compound & space group & functional & result \\
\hline
Rb2NaInBr4 & P2/m & r2SCAN meta-GGA & cell volume V (8 atoms) 291.8 Å³; volume per atom 36.47 Å³ \\
Sc₃Rh₂In₃ & P-62m & r²SCAN+rVV10 & cell volume V (Z = 1) 156.0 Å³; volume per atom 19.50 Å³ \\
ZnInGaSe₂STe & P1 & HISS & unit cell volume 186.7 Å³; number of formula units Z 1 \\
LiTbMn₆O₈ & R3 & PBE+U & volume of the unit cell (hexagonal axes, 48 atoms) 592.3 Å³; volume per atom 12.34 Å³ \\